sphalerite (ZnS), +2% uniaxial strain along [110] by DFT-PBEsol -> D_calc 4.189 g/cc, ⟨dNN⟩ 2.320 angstrom, smallest first-neighbour distance of sulfur 2.320 angstrom, longest S bond length in the first coordination shell 2.328 angstrom; vs measured: unstrained ZnS (β, F-43m): density 4.09 g/cm³ (300 K)
cubic ordered Zn0.25Hg0.75S (P-43m, No. 215) by DFT-PBEsol -> K0 64 GPa
BaIn2W2O8 (R-3m) by DFT-r2SCAN -> D_calc 5.44 g/cc, energy above the lowest-energy combination of other phases 80 meV atom⁻¹, E_coh 5.71 eV per atom
trigonal CsAu3Te2 (P-3m1, No. 164) by SCAN -> formation energy per atom -0.49 eV per atom
trigonal Ni2ZnAl2 (P-3m1, No. 164) by DFT-r2SCAN -> D_calc 5.82 g/cc, energy above the lowest-energy combination of other phases 99 meV atom⁻¹, E_coh 4.04 eV per atom, D(EF) 0.39 per eV per atom
triclinic (SF3)(SOF2)(SO3F) (P1, No. 1) by DFT-r2SCAN -> D_calc 2.27 g/cc, energy above the lowest-energy combination of other phases 84 meV atom⁻¹, E_coh 3.50 eV per atom
monoclinic ordered PdPt3Ge0.5Si3.5 (Pm, No. 6) by DFT-PBEsol -> formation energy per atom -0.69 eV per atom
rhombohedral ScHfBeAl3 (R-3m, No. 166) by isotropic Eliashberg theory in PBEsol -> superconducting critical temperature Tc from the isotropic Eliashberg equations 0.2 K
tetragonal HfCu2Si2 (I4/mmm, No. 139) by DFT-r2SCAN -> V/N 14.0 Å³/atom
TaNb3S8 (P2/m) by DFT-PBEsol -> V/N 19.0 Å³/atom
monoclinic SiO2 (Cc, No. 9), (010) facet, 13.1 Å film by HSE06@PBE -> surface electron affinity χ 4.02 eV; vs measured: SiO2 (amorphous): surface electron affinity 0.9 eV (298 K)
Rb2CrO3 (C2/c), double counting: following, kelvin: 600 by PBEsol+DMFT at 600 K -> magnetic-ion character at the poorer band edge in DMFT, set to 0 if gapless or if a wide band determines the gap 69 %